First-principles data

At the LDA (rigid bands) level, H|Ge2Si1|H at −2.5% strain with 6×10¹² electrons per cm² shows an energy-gap Stark shift of 68 meV, an applied gate voltage of 1.45 V and a SiO₂-equivalent thickness of the total gate capacitance of 1.75 nm. At the r2SCAN meta-GGA level, CCH|Ge1Si1|H at +0.5% strain with 11×10¹² electrons per cm² shows an energy-gap Stark shift of 46 meV.